Simulation summary

Task: estimate the r2SCAN result for orthorhombic Cu2MnCr3S8 [#53].
Answer: resistivity–mean free path product along the worst axis 50.6 ×10⁻¹⁶ Ω m² and spin polarization of the current 72 %

Q: What does r2SCAN give for rhombohedral Sr2LaRh9 [#166]?
A: The interband contribution to ε2 at 0.5 eV is 131, the interband contribution to ε2 at 0.75 eV is 64, the interband contribution to ε2 at 1 eV is 52, the interband contribution to ε2 at 1.25 eV is 41, the interband contribution to ε2 at 1.5 eV is 35 and the interband contribution to ε2 at 2 eV is 27.

Q: What does r2SCAN give for tetragonal Sc4SiSe3 [#139]?
A: The E_form is -1.6 eV atom⁻¹.

Task: estimate the HSE06+SOC result for negative charge carriers (e⁻) in orthorhombic Cd2BeO3 [#36].
Answer: Seebeck coefficient at 900 K and a carrier concentration of 1e+18 cm⁻³ -481 μV K⁻¹, Seebeck coefficient at 900 K and a carrier concentration of 1e+19 cm⁻³ -286 μV K⁻¹ and Seebeck coefficient at 900 K and a carrier concentration of 1e+20 cm⁻³ -117 μV K⁻¹

Task: estimate the r2SCAN result for hexagonal Li2NbH6 [#189].
Answer: average volume per atom 7 Å³ per atom

Q: What does r2SCAN give for rhombohedral V12Co [#166]?
A: The V 3d projected DOS at the Fermi level (states/eV per V atom) is 0.74 and the Co 3d projected DOS at the Fermi level (states/eV per Co atom) is 0.70.

Q: What does r2SCAN give for tetragonal CaSrSb [#139]?
A: The elastic tensor component C44 is 23.06 GPa, the Hill-averaged Poisson ratio is 0.190, the longitudinal wave speed cL in a polycrystal is 3.981 km/s, the transverse elastic wave velocity in the polycrystal is 2.463 km/s and the θD from the mean sound velocity is 247.8 K.

Task: estimate the r²SCAN with HSE06 band edges result for interstitial H in zincblende aluminum arsenide [#216] (under the most favorable growth conditions for the defect).
Answer: E_form (EF at midgap) 2.13 eV